| formula | symmetry | system | method | remark | result |
|---|---|---|---|---|---|
| CrScMgS4 | Imma | - | r2SCAN | - | net spin moment 0.00 μ_B/atom |
| Al2Rh3Mn | P-3m1 | - | r2SCAN | - | avg. Bader vol. (Mn) 9.9 Å³; avg. Bader vol. (Rh) 20.0 Å³; avg. Bader vol. (Al) 5.4 Å³ |
| Ni9Sb2As | P4/mmm | - | r2SCAN | - | main component Vzz of the EFG tensor at Sb 0.57 ×10²¹ V/m²; η of the EFG at Sb 0.00; abs(CQ) for Sb 7.49 MHz; highest nuclear quadrupole resonance frequency of antimony 2.25 MHz; main component Vzz of the EFG tensor at As -1.13 ×10²¹ V/m²; η of the EFG at As 0.00 |
| NbTe2(10-1) [C2/m] deposited on Y3TaO7(010) [C222_1] | - | - | r²SCAN+rVV10 | this method failed a lab check: work of separation | W_sep 0.613 J m⁻² |
| Cr2YGe2 | I4/mmm | lattice fixed to that of YCr2Si2 | r2SCAN | - | N(E) within ~0.2 eV of EF 0.406 states/eV per atom; largest on-site spin moment 3.244 μ_B |
| KMnC3N3 | P2_1/c | - | HSE06 | - | theoretical bandgap 1.99 eV |
| Cu2Yb | Imma | - | r2SCAN | without LO-TO splitting | highest optical phonon frequency at Γ 196 1/cm |
| Rh2Te | P31m | neutral Te-on-Rh antisite (4-fold site), 27-atom cell | PBEsol | doubtful: a label or description may not fit the structure that was computed | N(E) within ~0.4 eV of EF 0.460 states/eV per atom |
| Fe4ZnCu3O12 | Im-3 | - | r²SCAN+U | - | DOS at the Fermi level 0.083 per eV per atom |
| La5O10Te2Br3 | C2/m | - | HSE06 | - | theoretical direct band gap 4.74 eV; theoretical SOC-corrected band gap 4.65 eV; theoretical min. direct gap (incl. SOC) 4.67 eV |
| La6As3Te2Se | C2/m | - | r²SCAN+rVV10 | - | σ_abs/V for a small spherical nanoparticle in water at λ = 400–700 nm 8.1 μm²/μm³; σ_abs/V for a small spherical nanoparticle in water at λ = 700–1350 nm 19 μm²/μm³ |
| SnTaTi2 | Fm-3m | - | MACE-MPA-0 (machine-learned potential) | without LO-TO splitting | highest optical phonon frequency at Γ 238 1/cm |
| Hg6MgSe5Te2 | R3m | (0001) biaxial strain, ε = -1.6% | r2SCAN | - | energy relative to the unstrained structure 3.898 meV/atom; mean biaxial stress (tension positive) -1.270 GPa |
| NiScAs2 | I4/mmm | - | r2SCAN | - | net spin moment 0.00 μ_B/atom |
| Mg4NiGa | C2/c | - | r2SCAN | - | Ni 3d PDOS at EF (states/eV/Ni atom) 0.39; Ga 4s PDOS at EF (states/eV/Ga atom) 0.054; Ga 4p PDOS at EF (states/eV/Ga atom) 0.62 |
| CaH2P2O7 | C2/c | H monovacancy, in the growth limit that most favours this defect | r²SCAN with HSE06 band edges | further charges may be stable | defect formation energy at mid-gap -0.09 eV |